Calculated properties

Task: estimate the r²SCAN result for BaSrCaAu2 [C2/m].
Answer: E above hull 33 meV atom⁻¹, cohesive energy per atom 3.23 eV per atom, total density of states (TDOS) at E$_F$ 0.50 per eV per atom, bare electronic specific heat coefficient γ 5.85 mJ/(mol K²), mass density 6.11 g cm⁻³ and DFT+SOC formation energy -0.678 eV per atom

Q: What does PBEsol+DMFT give for a (101) slab of Al$_3$CuRu$_2$ [P4/mmm, tetragonal] (11.4 Å film)?
A: The electronic specific-heat coefficient γ is 7.374 mJ/(mol K²).

Task: estimate the r2SCAN+U result for SrAg3Mn4O12 [Im-3].
Answer: E above hull 39 meV atom⁻¹, total density of states (TDOS) at E$_F$ 0.19 per eV per atom, bare electronic specific heat coefficient γ 9.2 mJ/(mol K²) and mass density 6.43 g cm⁻³

Task: estimate the PBEsol+DMFT result for VZrSe$_4$ [P2/m, monoclinic].
Answer: electronic specific-heat coefficient γ 27.552 mJ/(mol K²)

Task: estimate the r²SCAN result for Rh$_5$CoZr$_6$ [Immm, orthorhombic].
Answer: E above hull 63 meV atom⁻¹, cohesive energy per atom 6.22 eV per atom, total density of states (TDOS) at E$_F$ 0.80 per eV per atom, bare electronic specific heat coefficient γ 22.7 mJ/(mol K²) and mass density 8.84 g cm⁻³

Q: What does r2SCAN+DMFT at 600 K with a fixed double counting give for Ti2Co2NiCuIn2 [P-4m2] (double counting: fixed, bands: r2scan, kelvin: 600)?
A: The electronic heat capacity coefficient by DMFT is 22.4 mJ/(mol K²).

Task: estimate the r²SCAN result for Pd$_2$Al with tin occupying 4 out of 8 aluminum sites.
Answer: (V$_{compound}$ − V$_{elements}$)/V$_{elements}$ -9.40 %, enthalpy of formation from the elements -0.712 eV/atom and E(compound) − E(competing phases) -0.0037 eV/atom

Task: estimate the r²SCAN result for LaYIr2Ga2 [P-3m1].
Answer: E above hull 38 meV atom⁻¹, cohesive energy per atom 5.52 eV per atom, total density of states (TDOS) at E$_F$ 0.56 per eV per atom, bare electronic specific heat coefficient γ 7.86 mJ/(mol K²), mass density 9.94 g cm⁻³ and DFT+SOC formation energy -0.853 eV per atom

Q: What does r²SCAN give for KGaP4O12 [C2/m]?
A: The isochoric heat capacity C$_V$ at T = 50 K is 50 J/(mol K), the isochoric heat capacity C$_V$ at T = 100 K is 121 J/(mol K), the isochoric heat capacity C$_V$ at T = 200 K is 220 J/(mol K), the isochoric heat capacity C$_V$ at T = 298 K is 283 J/(mol K), the isochoric heat capacity C$_V$ at T = 600 K is 380 J/(mol K) and the isochoric heat capacity C$_V$ at T = 1000 K is 419 J/(mol K).

Task: estimate the r²SCAN result for CuSnSbS4 [Imma].
Answer: phonon contribution to the entropy (T = 50 K) 30.1 J/(mol K), phonon contribution to the entropy (T = 100 K) 85.4 J/(mol K), phonon contribution to the entropy (T = 200 K) 176.4 J/(mol K), phonon contribution to the entropy (T = 298 K) 239.4 J/(mol K), phonon contribution to the entropy (T = 600 K) 357.0 J/(mol K) and phonon contribution to the entropy (T = 1000 K) 445.2 J/(mol K)

Q: What does r2SCAN+rVV10 give for Y10Bi3Te3 [P-62m]?
A: The E above hull is 45 meV atom⁻¹, the cohesive energy per atom is 4.67 eV per atom, the total density of states (TDOS) at E$_F$ is 0.46 per eV per atom, the bare electronic specific heat coefficient γ is 17.1 mJ/(mol K²), the mass density is 7.08 g cm⁻³ and the DFT+SOC formation energy is -0.985 eV per atom.

Task: estimate the r²SCAN result for VNbAg$_2$S$_4$ [P-6m2, hexagonal].
Answer: E above hull 16 meV atom⁻¹, cohesive energy per atom 4.46 eV per atom, total density of states (TDOS) at E$_F$ 0.06 per eV per atom, bare electronic specific heat coefficient γ 1.20 mJ/(mol K²) and mass density 5.49 g cm⁻³

Q: What does r²SCAN give for GaMg$_2$BaGe [I4mm, tetragonal]?
A: The E above hull is 0.0 meV atom⁻¹, the cohesive energy per atom is 2.92 eV per atom, the total density of states (TDOS) at E$_F$ is 0.30 per eV per atom, the bare electronic specific heat coefficient γ is 3.50 mJ/(mol K²) and the mass density is 4.33 g cm⁻³.

Q: What does r²SCAN give for non-crystalline Fe–Ta–B (57 at.% Fe, 20 at.% Ta and 23 at.% B) (remark: a learned potential made the glass)?
A: The lattice vibrational entropy at 300 K is 3.22 k_B per atom and the zero-point energy is 48.2 meV atom⁻¹.

Task: estimate the PBEsol+DMFT result for Ba3Ni2O6 [I4/mmm] (-2.4% biaxial strain in the (100) plane).
Answer: electronic specific-heat coefficient γ 52.29 mJ/(mol K²)

Task: estimate the PBEsol+DMFT result for Pt$_2$NbSe$_4$Te$_2$ [C2/m, monoclinic].
Answer: electronic specific-heat coefficient γ 32.391 mJ/(mol K²)

Q: What does r²SCAN give for BiIn$_2$Au$_3$ [Cmcm, orthorhombic]?
A: The E above hull is 4 meV atom⁻¹, the cohesive energy per atom is 3.08 eV per atom, the total density of states (TDOS) at E$_F$ is 0.30 per eV per atom, the bare electronic specific heat coefficient γ is 4.32 mJ/(mol K²), the mass density is 12.12 g cm⁻³ and the DFT+SOC formation energy is -0.185 eV per atom.

Q: What does PBEsol+DMFT give for a (001) slab of TiSi2-type Al$_2$Ru (4.4 Å film)?
A: The electronic specific-heat coefficient γ is 4.389 mJ/(mol K²).

Q: What does r²SCAN give for Mg2Co5AlB2 [P4/mbm]?
A: The E above hull is 19 meV atom⁻¹, the cohesive energy per atom is 4.52 eV per atom, the total density of states (TDOS) at E$_F$ is 0.40 per eV per atom, the bare electronic specific heat coefficient γ is 9.5 mJ/(mol K²) and the mass density is 6.18 g cm⁻³.

Q: What does r²SCAN give for YSr$_2$GeS$_5$ [Cmc2$_1$, orthorhombic]?
A: The E above hull is 64 meV atom⁻¹, the cohesive energy per atom is 4.78 eV per atom, the total density of states (TDOS) at E$_F$ is 0.04 per eV per atom, the bare electronic specific heat coefficient γ is 0.81 mJ/(mol K²) and the mass density is 3.74 g cm⁻³.

Q: What does r²SCAN give for Am$_2$CuRbS$_4$ [Cmcm, orthorhombic]?
A: The E above hull is 0.0 meV atom⁻¹, the cohesive energy per atom is 4.30 eV per atom, the total density of states (TDOS) at E$_F$ is 0.61 per eV per atom, the bare electronic specific heat coefficient γ is 11.44 mJ/(mol K²), the mass density is 6.47 g cm⁻³ and the DFT+SOC formation energy is -1.696 eV per atom.

Task: estimate the r²SCAN result for Dy5Co2B6 [R-3m].
Answer: E above hull 0.0 meV atom⁻¹, total density of states (TDOS) at E$_F$ 0.32 per eV per atom, bare electronic specific heat coefficient γ 9.8 mJ/(mol K²) and mass density 8.54 g cm⁻³

Task: estimate the PBEsol+DMFT result for dimanganese boride (Mn2B) [I4/mcm, tetragonal].
Answer: electronic specific-heat coefficient γ 7.440 mJ/(mol K²)
In the lab, Mn2B (phase not stated) shows a Sommerfeld coefficient of 13.761 mJ/(mol K²).

Task: estimate the r²SCAN result for ZrHf$_4$Mg$_2$ [Cmmm, orthorhombic].
Answer: E above hull 89 meV atom⁻¹, cohesive energy per atom 4.86 eV per atom, total density of states (TDOS) at E$_F$ 0.81 per eV per atom, bare electronic specific heat coefficient γ 13.30 mJ/(mol K²), mass density 8.76 g cm⁻³ and DFT+SOC formation energy 0.077 eV per atom

Task: estimate the r²SCAN result for Cu$_{10}$Sn$_3$ with bismuth occupying 1 out of 6 tin sites.
Answer: (V$_{compound}$ − V$_{elements}$)/V$_{elements}$ -9.01 %, enthalpy of formation from the elements 0.0461 eV/atom and E(compound) − E(competing phases) 0.066 eV/atom

Q: What does r²SCAN give for IrFe$_2$Cr [I4/mmm, tetragonal]?
A: The E above hull is 71 meV atom⁻¹, the cohesive energy per atom is 5.07 eV per atom, the total density of states (TDOS) at E$_F$ is 0.78 per eV per atom, the bare electronic specific heat coefficient γ is 7.36 mJ/(mol K²), the mass density is 11.35 g cm⁻³ and the DFT+SOC formation energy is -0.078 eV per atom.

Task: estimate the r²SCAN result for Rh$_2$SiSb [P2$_1$/m, monoclinic].
Answer: E above hull 73 meV atom⁻¹, cohesive energy per atom 5.18 eV per atom, total density of states (TDOS) at E$_F$ 0.17 per eV per atom, bare electronic specific heat coefficient γ 1.64 mJ/(mol K²), mass density 9.01 g cm⁻³ and DFT+SOC formation energy -0.647 eV per atom

Task: estimate the r²SCAN result for Ni$_{14}$NbSb [P4/mmm, tetragonal].
Answer: E above hull 60 meV atom⁻¹, cohesive energy per atom 4.67 eV per atom, total density of states (TDOS) at E$_F$ 1.20 per eV per atom, bare electronic specific heat coefficient γ 45.1 mJ/(mol K²), mass density 9.41 g cm⁻³ and DFT+SOC formation energy -0.042 eV per atom

Q: What does r²SCAN give for MgCd2ZnO4 [Imma]?
A: The phonon contribution to the entropy (T = 50 K) is 11.2 J/(mol K), the phonon contribution to the entropy (T = 100 K) is 48.0 J/(mol K), the phonon contribution to the entropy (T = 200 K) is 126.4 J/(mol K), the phonon contribution to the entropy (T = 298 K) is 188.8 J/(mol K), the phonon contribution to the entropy (T = 600 K) is 316.8 J/(mol K) and the phonon contribution to the entropy (T = 1000 K) is 416.0 J/(mol K).

Task: estimate the PBEsol+DMFT result for PdIr$_3$Sm$_2$Si$_4$ [P-4m2, tetragonal].
Answer: electronic specific-heat coefficient γ 15.13 mJ/(mol K²)

Q: What does r²SCAN give for Ga$_5$ZnRu$_6$ [Cmmm, orthorhombic]?
A: The E above hull is 34 meV atom⁻¹, the cohesive energy per atom is 4.71 eV per atom, the total density of states (TDOS) at E$_F$ is 0.79 per eV per atom, the bare electronic specific heat coefficient γ is 22.3 mJ/(mol K²) and the mass density is 10.47 g cm⁻³.

Task: estimate the r²SCAN result for In$_3$Ag$_3$Sr [Pmmn, orthorhombic].
Answer: E above hull 12 meV atom⁻¹, cohesive energy per atom 2.80 eV per atom, total density of states (TDOS) at E$_F$ 0.32 per eV per atom, bare electronic specific heat coefficient γ 5.32 mJ/(mol K²) and mass density 7.54 g cm⁻³